DFT results

Calculations on AgCoAl (I4mm) with MACE-MPA-0 (machine-learned potential) yield a conventional cell volume (Z = 2) of 84.30 Å³ and a volume per atom of 14.05 Å³.
With PBEsol, we obtain for MgZn2S3 (P3m1) a volume of the conventional unit cell of 243.4 Å³ and a number of formula units Z of 2.
Calculations on rock-salt chromium nitride (Fm-3m) with MS2 yield a cell volume V (Z = 4) of 70.56 Å³ and a volume per atom of 8.820 Å³.
With PET-OMAD-S (machine-learned potential), we obtain for SnGe2SSe2 (P3m1) a unit-cell volume of 135.2 Å³ and a number of formula units Z of 1.
With PBE, we obtain for SrAl3Ga (Cccm) a conventional cell volume (Z = 4) of 446.7 Å³.
With CHGNet 0.3.0 (machine-learned potential), we obtain for CuVOTe (P4/nmm) a unit cell volume (8 atoms) of 133.5 Å³.
Calculations on AuAg5 (Pm) with PBEsol yield a unit-cell volume of 100.7 Å³ and a number of atoms in the cell of 6.
With PET-OMATPES (a learned potential that was trained on r2SCAN), at its own relaxed structure and not DFT's, we obtain for monoclinic potassium chlorate (P21/m) a unit cell volume (Z = 2) of 168.0 Å³ and a volume per atom of 16.80 Å³.
With MACE-MPA-0 (machine-learned potential), we obtain for ZrTi3Ta6Si8 (P1) a unit-cell volume of 289.8 Å³ and a number of atoms in the cell of 18.
With PBE, we obtain for Cu4ZnHgSi2Se8 (C2) a cell volume V of 725.2 Å³ and a number of atoms in the cell of 32.
With PBEsol, we obtain for ScHf2Cr9 (R-3m) a cell volume V (hexagonal axes) of 498.1 Å³, a number of atoms in the cell of 36 and a volume per atom of 13.84 Å³.
Calculations on PbNiC2O6 (R-3m) with r2SCAN yield a volume of the conventional unit cell (hexagonal axes) of 344.2 Å³ and a number of formula units Z of 3.